We ran r2SCAN meta-GGA on WMnPt14 (P4/mmm, #123) and found that its W 5d partial density of states at the Fermi level per eV per W atom is 0.85, its Mn 3d partial density of states at the Fermi level per eV per Mn atom is 0.28 and its Pt 5d partial density of states at the Fermi level per eV per Pt atom is 0.96.
As measured, unstrained Li2ZnTi3O8 (ordered spinel, P4332) has a density of 3.97 g/cm³ (X-ray density). We ran r2SCAN meta-GGA on Li2ZnTi3O8 (P213) (+1.6% biaxial strain in the (001) plane) and found that its density ρ is 3.950 g cm⁻³, its average nearest-neighbor distance is 1.922 Å, its min. Ti–1NN distance is 1.857 Å, its maximum first-shell bond length around titanium is 2.095 Å and its strain perpendicular to the (001) plane is -1.701 %.
We ran r2SCAN meta-GGA on Y2Ir4ZnSi3 (P-4m2, #115) and found that its R(450 nm) is 53 %, its R(550 nm) is 53 %, its R(633 nm) is 52 % and its R(650 nm) is 52 %.
We ran BLYP on ZrTiAg2In2 (P-4m2, #115) and found that its calculated energy band gap is 0.00 eV.
When Nb5Ge2As (I4/mcm, #140) is calculated with r2SCAN meta-GGA, the electron occupation of the 4s subshell per arsenic atom is 1.4, the centroid of the occupied As 4s PDOS (EF = 0) is -12.66 eV, the electron occupation of the 4p subshell per arsenic atom is 3.5 and the centroid of the occupied As 4p PDOS (EF = 0) is -4.93 eV.
We ran r2SCAN meta-GGA on interstitial O (O_i) diffusion in fluorite-type CaF2 (q=-2) (remark: In r2SCAN a form with the displaced host atom further from the guest, or the host further rearranged, lies up to 0.1 eV below the lowest compact form) and found that its energy barrier for three-dimensional migration is 1.50 eV.
When Y6As5P (C2/m) is calculated with r2SCAN meta-GGA, the volume is 24.4 Å3/atom.
As measured, MnTe (NiAs type, P63/mmc) has an ordered moment of 5 μB (for Mn). When wurtzite MnTe (P63mc, #186) is calculated with DFT (PBEsol) (remark: not the ground state), the density of electronic states g(E) within roughly 0.2 eV on either side of the Fermi level is 0.659 states/eV per atom, the mean Fermi velocity ⟨vF⟩ is 1.334 10⁵ m/s, the near-EF spin polarization is -72.00 % and the maximum spin magnetic moment on a single atom is 4.285 Bohr magnetons.
We ran HLE16 on GaAl2As3 (P3m1, #156) and found that its calculated energy band gap is 1.47 eV.
When a neutral Mo vacancy (site 3 of 3) in NbMo5 (C2/m, #12) (36-atom supercell) is calculated with r2SCAN+SOC, the density of electronic states g(E) within roughly 0.4 eV on either side of the Fermi level is 0.636 states/eV per atom.
When HfNbGa6 (P4/mmm, #123) is calculated with r2SCAN meta-GGA, the formation energy is -0.38 eV per atom.
When In substituting for Ge in ThGe (Fm-3m, #225) (1/16 substitution) is calculated with r2SCAN meta-GGA, the ΔE_sub is 1.86 eV.